Calculations on AlSb in R-3m, no. 166 with PBEsol yield a unit cell volume (hexagonal axes, Z = 3) of 134.3 Å³.
Calculations on NiTiP in P-6m2, no. 187 with LDA yield a unit cell volume (Z = 1) of 37.42 Å³.
With r²SCAN+rVV10, we obtain for SnCaCl4 in C2/m, no. 12 a unit cell volume (Z = 2) of 341.2 Å³ and a volume per atom of 28.44 Å³.
With MACE-MPA-0 (machine-learned potential), we obtain for Cu3V in Fm-3m, no. 225 a unit cell volume of 201.7 Å³ and a number of atoms in the cell of 16.
With HSEsol, we obtain for AgBa2P in Fm-3m, no. 225 a unit cell volume of 480.6 Å³, a number of atoms in the cell of 16 and a volume per atom of 30.04 Å³.
With PBEsol, we obtain for FeW4MoTa6 in Imm2, no. 44 a unit cell volume (Z = 2) of 385.8 Å³.
Calculations on ordered Mg0.5Cd0.5S in Pmc2_1, no. 26 with r²SCAN yield a unit cell volume (8 atoms) of 191.9 Å³.
With PBE, we obtain for InAl6Sb7 in R3m a unit cell volume (hexagonal axes, Z = 3) of 1306 Å³.
Calculations on GaFeMnSe4 in I-4, no. 82 with r²SCAN+rVV10 yield a unit cell volume of 337.4 Å³, a number of formula units Z of 2 and a volume per atom of 24.10 Å³.
Calculations on NiMo4W in P3m1, no. 156 with SevenNet-0 (machine-learned potential) yield a unit cell volume (Z = 1) of 90.64 Å³.
Calculations on CsCd4As3 in R-3m with r²SCAN+rVV10 yield a unit cell volume (hexagonal axes, Z = 3) of 665.3 Å³.
With r²SCAN, we obtain for Lu2O2Se in P-3m1, no. 164 a unit cell volume of 81.00 Å³ and a number of atoms in the cell of 5.
Calculations on PdHf2H2 in I4/mmm, no. 139 with HSE06 yield a unit cell volume of 125.9 Å³, a number of atoms in the cell of 10 and a volume per atom of 12.59 Å³.
With PBEsol, we obtain for Au2AgAsTe4 in I-42m, no. 121 a unit cell volume (Z = 2) of 482.8 Å³ and a volume per atom of 30.17 Å³.
Calculations on ThGe2 in Cmcm, no. 63 with r²SCAN yield a unit cell volume of 283.0 Å³ and a number of atoms in the cell of 12.
Calculations on RbAuSe in Cmcm with optB88-vdW yield a unit cell volume of 392.1 Å³, a number of atoms in the cell of 12 and a volume per atom of 32.68 Å³.
With PET-OMAD-S (machine-learned potential), we obtain for ordered Zr0.5Ti0.5O2 in P4/nbm, no. 125 a unit cell volume (12 atoms) of 124.7 Å³.
With r²SCAN, we obtain for In2Ga in Fm-3m, no. 225 a unit cell volume of 304.7 Å³ and a number of atoms in the cell of 12.
With r²SCAN+rVV10, we obtain for K2HgBr4 in Fd-3m a unit cell volume of 2040 Å³, a number of formula units Z of 8 and a volume per atom of 36.42 Å³.
With r²SCAN+rVV10, we obtain for Sn2Au2ScLu in P-4m2, no. 115 a unit cell volume of 137.8 Å³, a number of formula units Z of 1 and a volume per atom of 22.96 Å³.
Calculations on MnFe2Al3 in Cmmm with PBEsol yield a unit cell volume of 142.5 Å³ and a number of formula units Z of 2.
Calculations on Pt3Ru3MoTa in P-6m2, no. 187 with r²SCAN+D3(BJ) yield a unit cell volume (Z = 1) of 116.3 Å³.
With rVV10, we obtain for AlInMg3S6 in R3m, no. 160 a unit cell volume (hexagonal axes, 33 atoms) of 741.5 Å³.
Calculations on cubic TaNaO3 with LDA yield a unit cell volume of 59.73 Å³ and a number of formula units Z of 1.